Simulation summary

Within GGA-PBEsol, monoclinic Au$_{2}$Ge$_{2}$BiSb (#6) (-0.5% uniaxial strain along [001]) is found to have a minimum optical phonon frequency ω$_{min}$ at the Γ point (imaginary modes negative) of 38.12 cm-1.